DFT results

Formula  Symmetry  Theory  Result
Ta5WMo4  P4/mmm  DFT-r2SCAN  unit-cell volume 166.6 Å³; number of formula units Z 1
ordered CdS0.25Se0.25Te0.5  P3m1  PBEsol+D3(BJ)  unit cell volume (8 atoms) 230.9 Å³
magnesium superoxide  I41/a  DFT-r2SCAN  unit cell volume 378.6 Å³; number of formula units Z 4
CdSn4SeTe4  I4mm  DFT-PBEsol  unit cell volume (20 atoms) 585.9 Å³